Calculations on Ag4Sr3Ba3 (No. 38) with DFT-r2SCAN yield a conventional cell volume of 751.4 Å³, a number of atoms in the cell of 20 and a volume per atom of 37.57 Å³.
With SevenNet-0 (machine-learned potential), we obtain for PtVB (No. 63) a unit cell volume (12 atoms) of 137.9 Å³.
With vdW-DF-C09, we obtain for rhombohedral bismuth ferrite (No. 161) a unit cell volume (hexagonal axes) of 363.2 Å³ and a number of formula units Z of 6.
Calculations on SnSc2Sb (No. 166) with DFT-r2SCAN yield a volume of the unit cell (hexagonal axes) of 305.8 Å³ and a number of atoms in the cell of 12.